Computed values

When Hg₄SiS₆ (Cc) is calculated with r2SCAN, the unit cell volume is 1050 Å³ and the number of formula units Z is 4.
When CoAl₃₁ (Pm3̄m) is calculated with r2SCAN, the unit cell volume is 501.4 Å³ and the number of atoms in the cell is 32.